First-principles data

rhombohedral Ti2PSe2 (R-3m, No. 166)
functional: rev-vdW-DF2
total magnetic moment: 0.00 μB/formula unit

Rb4Y3PaS8 (R-3m)
functional: r2SCAN+rVV10
magnetic moment: 1.63 μB/formula unit

Ti2Si (I4/mcm)
functional: DFT-PBEsol
total spin moment: 0.00 μB/formula unit

tetragonal Rb2TeI6 (P4/mnc)
functional: r2SCAN+rVV10
total magnetic moment: 0.00 μB per formula unit

tetragonal Tl2GeSiTe4 (I-42m, No. 121)
functional: r2SCAN+rVV10
net magnetic moment: 0.00 μB/formula unit

cubic KBaEuWO6 (F-43m, No. 216)
functional: DFT-r2SCAN
net magnetic moment: 6.0 μB/formula unit

quadruple perovskite CaCu3Mn4O12
functional: DFT-r2SCAN
magnetic moment: 9.0 μB per formula unit

orthorhombic Li2SnSe3 (Cmc2_1, No. 36)
functional: r2SCAN+rVV10
net magnetic moment: 0.00 μB per formula unit